r2SCAN gives LuSc2N3 (space group P-3m1) a unit-cell volume (Z = 1) of 72.06 Å³.
rev-vdW-DF2 gives SnGeSe2S (space group P21) a volume of the unit cell (Z = 4) of 530.0 Å³ and a volume per atom of 26.50 Å³.
r2SCAN gives LiHf6Be22 (space group Fm-3m) a volume of the unit cell of 1273 Å³, a number of formula units Z of 4 and a volume per atom of 10.97 Å³.
r2SCAN predicts that TiCoGe (space group P-62m) has a volume of the conventional unit cell (Z = 3) of 121.7 Å³.
r2SCAN gives Sc2TiZn6 (space group P6/mmm) a cell volume of 147.0 Å³, a number of formula units Z of 1 and a volume per atom of 16.33 Å³.
r2SCAN predicts that Sc2Ni21B6 (space group Fm-3m) has a unit cell volume of 1146 Å³ and a number of atoms in the cell of 116.
PBE predicts that Cs2AuInBr6 (space group Pmn21) has a volume of the conventional unit cell (Z = 2) of 771.4 Å³.
PBEsol gives Zr5VC6 (space group C2/m) a volume of the conventional unit cell (24 atoms) of 289.8 Å³.
r2SCAN gives CsPo (space group P63/mmc) a unit cell volume of 225.9 Å³ and a number of atoms in the cell of 4.
PBEsol predicts that LaNi3Si2 (space group P63/mmc) has a unit-cell volume of 181.0 Å³ and a number of atoms in the cell of 12.
non-SCC DFTB (tight binding) predicts that alpha-cristobalite SiO2 has a unit cell volume of 162.2 Å³ and a number of atoms in the cell of 12.
r2SCAN-L predicts that SrZrN2 (space group I-42d) has a unit-cell volume (Z = 4) of 285.8 Å³.